Calculated properties

Crystal  Symmetry  Case  Theory  Remark  Result
NbTe4  P4/mcc  holes  HSE06+SOC  -  absolute Seebeck coefficient S(T = 900 K) at doping level N = 1e+18 cm⁻³ -15 μV/K; absolute Seebeck coefficient S(T = 900 K) at doping level N = 1e+19 cm⁻³ -15 μV/K; absolute Seebeck coefficient S(T = 900 K) at doping level N = 1e+20 cm⁻³ -16 μV/K; absolute Seebeck coefficient S(T = 900 K) at doping level N = 1e+21 cm⁻³ -20 μV/K
Nb2FePtSn2 intermetallic  I-42d  free holes  HSE06+SOC  -  absolute Seebeck coefficient S(T = 900 K) at doping level N = 1e+18 cm⁻³ 445 μV/K; absolute Seebeck coefficient S(T = 900 K) at doping level N = 1e+19 cm⁻³ 579 μV/K; absolute Seebeck coefficient S(T = 900 K) at doping level N = 1e+20 cm⁻³ 387 μV/K; absolute Seebeck coefficient S(T = 900 K) at doping level N = 1e+21 cm⁻³ 197 μV/K
thallium aluminum molybdate (TlAlMo2O8)  P-3m1  electrons as charge carriers  HSE06+SOC  -  absolute Seebeck coefficient S(T = 900 K) at doping level N = 1e+18 cm⁻³ -844 μV/K; absolute Seebeck coefficient S(T = 900 K) at doping level N = 1e+19 cm⁻³ -646 μV/K; absolute Seebeck coefficient S(T = 900 K) at doping level N = 1e+20 cm⁻³ -447 μV/K; absolute Seebeck coefficient S(T = 900 K) at doping level N = 1e+21 cm⁻³ -247 μV/K
AgI  F-43m  electrons  r2SCAN+SOC  -  absolute Seebeck coefficient S(T = 900 K) at doping level N = 1e+18 cm⁻³ -436 μV/K; absolute Seebeck coefficient S(T = 900 K) at doping level N = 1e+19 cm⁻³ -244 μV/K; absolute Seebeck coefficient S(T = 900 K) at doping level N = 1e+20 cm⁻³ -92 μV/K
Cu2SiSe3  Cmc21  electrons  HSE06+SOC  -  absolute Seebeck coefficient S(T = 900 K) at doping level N = 1e+18 cm⁻³ -656 μV/K; absolute Seebeck coefficient S(T = 900 K) at doping level N = 1e+19 cm⁻³ -458 μV/K; absolute Seebeck coefficient S(T = 900 K) at doping level N = 1e+20 cm⁻³ -270 μV/K; absolute Seebeck coefficient S(T = 900 K) at doping level N = 1e+21 cm⁻³ -109 μV/K
thortveitite-type calcium pyroarsenate  -  electrons as charge carriers  r2SCAN+SOC  -  absolute Seebeck coefficient S(T = 900 K) at doping level N = 1e+18 cm⁻³ -557 μV/K; absolute Seebeck coefficient S(T = 900 K) at doping level N = 1e+19 cm⁻³ -360 μV/K; absolute Seebeck coefficient S(T = 900 K) at doping level N = 1e+20 cm⁻³ -176 μV/K
Tl2AlF5 (thallium aluminum fluoride)  Cmcm  free holes  r2SCAN+SOC  -  absolute Seebeck coefficient S(T = 900 K) at doping level N = 1e+18 cm⁻³ 709 μV/K; absolute Seebeck coefficient S(T = 900 K) at doping level N = 1e+19 cm⁻³ 511 μV/K; absolute Seebeck coefficient S(T = 900 K) at doping level N = 1e+20 cm⁻³ 317 μV/K; absolute Seebeck coefficient S(T = 900 K) at doping level N = 1e+21 cm⁻³ 153 μV/K
PZO (PbZrO3)  P2_1/c  free holes  r2SCAN+SOC  -  absolute Seebeck coefficient S(T = 900 K) at doping level N = 1e+18 cm⁻³ 820 μV/K; absolute Seebeck coefficient S(T = 900 K) at doping level N = 1e+19 cm⁻³ 621 μV/K; absolute Seebeck coefficient S(T = 900 K) at doping level N = 1e+20 cm⁻³ 423 μV/K; absolute Seebeck coefficient S(T = 900 K) at doping level N = 1e+21 cm⁻³ 223 μV/K
cubic perovskite strontium metasilicate  -  electrons as charge carriers  HSE06+SOC  -  absolute Seebeck coefficient S(T = 900 K) at doping level N = 1e+18 cm⁻³ -495 μV/K; absolute Seebeck coefficient S(T = 900 K) at doping level N = 1e+19 cm⁻³ -299 μV/K; absolute Seebeck coefficient S(T = 900 K) at doping level N = 1e+20 cm⁻³ -125 μV/K
IrSiTe  P2_1/c  free holes  r2SCAN+SOC  The undoped crystal's own electrons and holes change the coefficient by 10 μV/K or more up to 10¹⁸ per cm³ at 900 K, and the second set's often at heavier doping and lower temperature too. Those values hang on the gap, and on giving electrons and holes the same relaxation time. r2SCAN usually makes a gap too narrow. HSE06 gives these bands a gap of 1.51 eV  absolute Seebeck coefficient S(T = 900 K) at doping level N = 1e+18 cm⁻³ 654 μV/K; absolute Seebeck coefficient S(T = 900 K) at doping level N = 1e+19 cm⁻³ 534 μV/K; absolute Seebeck coefficient S(T = 900 K) at doping level N = 1e+20 cm⁻³ 340 μV/K; absolute Seebeck coefficient S(T = 900 K) at doping level N = 1e+21 cm⁻³ 160 μV/K
chalcopyrite In0.5Ga0.5As  -  electrons as charge carriers  HSE06+SOC  -  absolute Seebeck coefficient S(T = 900 K) at doping level N = 1e+18 cm⁻³ -268 μV/K; absolute Seebeck coefficient S(T = 900 K) at doping level N = 1e+19 cm⁻³ -116 μV/K
BaSe3  P-421m  electrons  r2SCAN+SOC  -  absolute Seebeck coefficient S(T = 900 K) at doping level N = 1e+18 cm⁻³ -683 μV/K; absolute Seebeck coefficient S(T = 900 K) at doping level N = 1e+19 cm⁻³ -492 μV/K; absolute Seebeck coefficient S(T = 900 K) at doping level N = 1e+20 cm⁻³ -302 μV/K; absolute Seebeck coefficient S(T = 900 K) at doping level N = 1e+21 cm⁻³ -141 μV/K
NaCuSe (sodium copper selenide)  P4/nmm  free holes  r2SCAN+SOC  The undoped crystal's own electrons and holes change the coefficient by 10 μV/K or more up to 10¹⁸ per cm³ at 600 K and up to 10¹⁹ at 900 K, and the second set's often at heavier doping and lower temperature too. Those values, of which some even have their sign reversed, hang on the gap, and on giving electrons and holes the same relaxation time. r2SCAN usually makes a gap too narrow. HSE06 gives these bands a gap of 1.16 eV  absolute Seebeck coefficient S(T = 900 K) at doping level N = 1e+18 cm⁻³ -158 μV/K; absolute Seebeck coefficient S(T = 900 K) at doping level N = 1e+19 cm⁻³ 370 μV/K; absolute Seebeck coefficient S(T = 900 K) at doping level N = 1e+20 cm⁻³ 351 μV/K; absolute Seebeck coefficient S(T = 900 K) at doping level N = 1e+21 cm⁻³ 171 μV/K
2H-silver aluminum oxide  -  electrons as charge carriers  HSE06+SOC  -  absolute Seebeck coefficient S(T = 900 K) at doping level N = 1e+18 cm⁻³ -587 μV/K; absolute Seebeck coefficient S(T = 900 K) at doping level N = 1e+19 cm⁻³ -390 μV/K; absolute Seebeck coefficient S(T = 900 K) at doping level N = 1e+20 cm⁻³ -202 μV/K
Ca6ZrO8 (calcium zirconium oxide)  Fm-3m  free holes  r2SCAN+SOC  The holes are so heavy that they may hop rather than move in bands, which the calculation assumes  absolute Seebeck coefficient S(T = 900 K) at doping level N = 1e+18 cm⁻³ 887 μV/K; absolute Seebeck coefficient S(T = 900 K) at doping level N = 1e+19 cm⁻³ 689 μV/K; absolute Seebeck coefficient S(T = 900 K) at doping level N = 1e+20 cm⁻³ 490 μV/K; absolute Seebeck coefficient S(T = 900 K) at doping level N = 1e+21 cm⁻³ 292 μV/K
Ba7Cl2F12  P-6  free holes  HSE06+SOC  The holes are so heavy that they may hop rather than move in bands, which the calculation assumes  absolute Seebeck coefficient S(T = 900 K) at doping level N = 1e+18 cm⁻³ 772 μV/K; absolute Seebeck coefficient S(T = 900 K) at doping level N = 1e+19 cm⁻³ 573 μV/K; absolute Seebeck coefficient S(T = 900 K) at doping level N = 1e+20 cm⁻³ 375 μV/K; absolute Seebeck coefficient S(T = 900 K) at doping level N = 1e+21 cm⁻³ 181 μV/K
Cu2ZnSnTe2Se2  C2  electrons as charge carriers  r2SCAN+SOC  The undoped crystal's own electrons and holes change the coefficient by 10 μV/K or more up to 10¹⁹ per cm³ at 300 K, up to 10¹⁹ at 600 K and up to 10²⁰ at 900 K, and the second set's often at heavier doping and lower temperature too. Those values hang on the gap, and on giving electrons and holes the same relaxation time. r2SCAN usually makes a gap too narrow. HSE06 gives these bands a gap of 0.50 eV  absolute Seebeck coefficient S(T = 900 K) at doping level N = 1e+18 cm⁻³ -52 μV/K; absolute Seebeck coefficient S(T = 900 K) at doping level N = 1e+19 cm⁻³ -66 μV/K; absolute Seebeck coefficient S(T = 900 K) at doping level N = 1e+20 cm⁻³ -126 μV/K; absolute Seebeck coefficient S(T = 900 K) at doping level N = 1e+21 cm⁻³ -66 μV/K
Rb2Si4O9  P63/m  holes  HSE06+SOC  -  absolute Seebeck coefficient S(T = 900 K) at doping level N = 1e+18 cm⁻³ 802 μV/K; absolute Seebeck coefficient S(T = 900 K) at doping level N = 1e+19 cm⁻³ 603 μV/K; absolute Seebeck coefficient S(T = 900 K) at doping level N = 1e+20 cm⁻³ 405 μV/K; absolute Seebeck coefficient S(T = 900 K) at doping level N = 1e+21 cm⁻³ 207 μV/K
KCN  Pmmn  electrons  HSE06+SOC  -  absolute Seebeck coefficient S(T = 900 K) at doping level N = 1e+18 cm⁻³ -740 μV/K; absolute Seebeck coefficient S(T = 900 K) at doping level N = 1e+19 cm⁻³ -542 μV/K; absolute Seebeck coefficient S(T = 900 K) at doping level N = 1e+20 cm⁻³ -347 μV/K; absolute Seebeck coefficient S(T = 900 K) at doping level N = 1e+21 cm⁻³ -177 μV/K
AuSnAs (gold tin arsenide)  C2  free holes  HSE06+SOC  -  absolute Seebeck coefficient S(T = 900 K) at doping level N = 1e+18 cm⁻³ -25 μV/K; absolute Seebeck coefficient S(T = 900 K) at doping level N = 1e+19 cm⁻³ 30 μV/K; absolute Seebeck coefficient S(T = 900 K) at doping level N = 1e+20 cm⁻³ 188 μV/K; absolute Seebeck coefficient S(T = 900 K) at doping level N = 1e+21 cm⁻³ 97 μV/K
tribarium tungstate (Ba3WO6)  R-3  electrons as charge carriers  r2SCAN+SOC  -  absolute Seebeck coefficient S(T = 900 K) at doping level N = 1e+18 cm⁻³ -731 μV/K; absolute Seebeck coefficient S(T = 900 K) at doping level N = 1e+19 cm⁻³ -532 μV/K; absolute Seebeck coefficient S(T = 900 K) at doping level N = 1e+20 cm⁻³ -335 μV/K; absolute Seebeck coefficient S(T = 900 K) at doping level N = 1e+21 cm⁻³ -143 μV/K
BaCa2Ti2H14 (barium calcium titanium hydride)  I4/mmm  electrons as charge carriers  HSE06+SOC  -  absolute Seebeck coefficient S(T = 900 K) at doping level N = 1e+18 cm⁻³ -628 μV/K; absolute Seebeck coefficient S(T = 900 K) at doping level N = 1e+19 cm⁻³ -431 μV/K; absolute Seebeck coefficient S(T = 900 K) at doping level N = 1e+20 cm⁻³ -239 μV/K; absolute Seebeck coefficient S(T = 900 K) at doping level N = 1e+21 cm⁻³ -85 μV/K
BaZn(BO3)F  P-6  holes  r2SCAN+SOC  -  absolute Seebeck coefficient S(T = 900 K) at doping level N = 1e+18 cm⁻³ 854 μV/K; absolute Seebeck coefficient S(T = 900 K) at doping level N = 1e+19 cm⁻³ 656 μV/K; absolute Seebeck coefficient S(T = 900 K) at doping level N = 1e+20 cm⁻³ 457 μV/K; absolute Seebeck coefficient S(T = 900 K) at doping level N = 1e+21 cm⁻³ 261 μV/K
Sr3In5 intermetallic  Cmcm  electrons as charge carriers  r2SCAN+SOC  The undoped crystal's own electrons and holes change the coefficient by 10 μV/K or more up to 10²¹ per cm³ at 300 K, up to 10²¹ at 600 K and up to 10²¹ at 900 K, and the second set's often at heavier doping and lower temperature too. Those values, of which some even have their sign reversed, hang on the overlap, and on giving electrons and holes the same relaxation time. r2SCAN can close a real gap. HSE06 gives these bands no gap  absolute Seebeck coefficient S(T = 900 K) at doping level N = 1e+18 cm⁻³ 21 μV/K; absolute Seebeck coefficient S(T = 900 K) at doping level N = 1e+19 cm⁻³ 21 μV/K; absolute Seebeck coefficient S(T = 900 K) at doping level N = 1e+20 cm⁻³ 21 μV/K; absolute Seebeck coefficient S(T = 900 K) at doping level N = 1e+21 cm⁻³ 28 μV/K
Rb2Hg2PdBr8  C2/m  holes  r2SCAN+SOC  The undoped crystal's own electrons and holes change the coefficient by 10 μV/K or more up to 10¹⁸ per cm³ at 900 K, and the second set's often at heavier doping and lower temperature too. Those values hang on the gap, and on giving electrons and holes the same relaxation time. r2SCAN usually makes a gap too narrow; The holes are so heavy that they may hop rather than move in bands, which the calculation assumes  absolute Seebeck coefficient S(T = 900 K) at doping level N = 1e+18 cm⁻³ 638 μV/K; absolute Seebeck coefficient S(T = 900 K) at doping level N = 1e+19 cm⁻³ 556 μV/K; absolute Seebeck coefficient S(T = 900 K) at doping level N = 1e+20 cm⁻³ 358 μV/K; absolute Seebeck coefficient S(T = 900 K) at doping level N = 1e+21 cm⁻³ 153 μV/K
C3H12NNaO8P2  P-1  electrons as charge carriers  HSE06+SOC  -  absolute Seebeck coefficient S(T = 900 K) at doping level N = 1e+18 cm⁻³ -655 μV/K; absolute Seebeck coefficient S(T = 900 K) at doping level N = 1e+19 cm⁻³ -457 μV/K; absolute Seebeck coefficient S(T = 900 K) at doping level N = 1e+20 cm⁻³ -260 μV/K; absolute Seebeck coefficient S(T = 900 K) at doping level N = 1e+21 cm⁻³ -72 μV/K
cristobalite-type boron arsenate  -  electrons as charge carriers  HSE06+SOC  -  absolute Seebeck coefficient S(T = 900 K) at doping level N = 1e+18 cm⁻³ -579 μV/K; absolute Seebeck coefficient S(T = 900 K) at doping level N = 1e+19 cm⁻³ -382 μV/K; absolute Seebeck coefficient S(T = 900 K) at doping level N = 1e+20 cm⁻³ -194 μV/K; absolute Seebeck coefficient S(T = 900 K) at doping level N = 1e+21 cm⁻³ -61 μV/K
BaHfSi3O9  P-6c2  free holes  r2SCAN+SOC  -  absolute Seebeck coefficient S(T = 900 K) at doping level N = 1e+18 cm⁻³ 798 μV/K; absolute Seebeck coefficient S(T = 900 K) at doping level N = 1e+19 cm⁻³ 600 μV/K; absolute Seebeck coefficient S(T = 900 K) at doping level N = 1e+20 cm⁻³ 401 μV/K; absolute Seebeck coefficient S(T = 900 K) at doping level N = 1e+21 cm⁻³ 203 μV/K
HgCd2Te3 (mercury cadmium telluride)  Cc  electrons as charge carriers  r2SCAN+SOC  The undoped crystal's own electrons and holes change the coefficient by 10 μV/K or more up to 10¹⁸ per cm³ at 900 K, and the second set's often at heavier doping and lower temperature too. Those values hang on the gap, and on giving electrons and holes the same relaxation time. r2SCAN usually makes a gap too narrow. HSE06 gives these bands a gap of 0.72 eV  absolute Seebeck coefficient S(T = 900 K) at doping level N = 1e+18 cm⁻³ -194 μV/K; absolute Seebeck coefficient S(T = 900 K) at doping level N = 1e+19 cm⁻³ -128 μV/K
PrAuGe (praseodymium gold germanide)  P6_3mc  electrons as charge carriers  r2SCAN+SOC  The undoped crystal's own electrons and holes change the coefficient by 10 μV/K or more up to 10²¹ per cm³ at 300 K, up to 10²¹ at 600 K and up to 10²¹ at 900 K, and the second set's often at heavier doping and lower temperature too. Those values hang on the overlap, and on giving electrons and holes the same relaxation time. r2SCAN can close a real gap. In the DFT code and without spin-orbit coupling, HSE06 gives these bands no gap  absolute Seebeck coefficient S(T = 900 K) at doping level N = 1e+18 cm⁻³ -14 μV/K; absolute Seebeck coefficient S(T = 900 K) at doping level N = 1e+19 cm⁻³ -15 μV/K; absolute Seebeck coefficient S(T = 900 K) at doping level N = 1e+20 cm⁻³ -16 μV/K; absolute Seebeck coefficient S(T = 900 K) at doping level N = 1e+21 cm⁻³ -25 μV/K
BaInAsO  Pmc2_1  electrons as charge carriers  r2SCAN+SOC  The undoped crystal's own electrons and holes change the coefficient by 10 μV/K or more up to 10¹⁸ per cm³ at 900 K, and the second set's often at heavier doping and lower temperature too. Those values hang on the gap, and on giving electrons and holes the same relaxation time. r2SCAN usually makes a gap too narrow. HSE06 gives these bands a gap of 1.08 eV  absolute Seebeck coefficient S(T = 900 K) at doping level N = 1e+18 cm⁻³ -296 μV/K; absolute Seebeck coefficient S(T = 900 K) at doping level N = 1e+19 cm⁻³ -302 μV/K; absolute Seebeck coefficient S(T = 900 K) at doping level N = 1e+20 cm⁻³ -137 μV/K
Ag9GaS6 (silver gallium sulfide)  P1  electrons as charge carriers  HSE06+SOC  -  absolute Seebeck coefficient S(T = 900 K) at doping level N = 1e+18 cm⁻³ -395 μV/K; absolute Seebeck coefficient S(T = 900 K) at doping level N = 1e+19 cm⁻³ -216 μV/K; absolute Seebeck coefficient S(T = 900 K) at doping level N = 1e+20 cm⁻³ -79 μV/K